DFT results

* beta-germanium nitride (P6<sub>3</sub>/m): hybrid DFT (HSE06) volume 12.3 Å³ per atom